LaNpO2I2 in P4mm was studied in r2SCAN+rVV10, where its hole eff. mass (ab plane) equals 18 mₑ.
CrP2O6 in C2/c was studied in r2SCAN+U, where its calculated band gap equals 1.5 eV.
Within r²SCAN, ScInS2 in R3m is found to have a n (E ⊥ c) of 3.126 and a n (E ∥ c) of 3.246.
Within HSE06, PaVO4 in Cmmm is found to have a calculated band gap of 2.4 eV.